DFT results

| Formula | Space group | Theory | Mean α_L (1000 K) [×10⁻⁶ K⁻¹] | Mean α_L (1300 K) [×10⁻⁶ K⁻¹] |
|---|---|---|---|---|
| Ti3Co20B6 | Fm-3m, cubic | r2SCAN | 10.7 | 10.8 |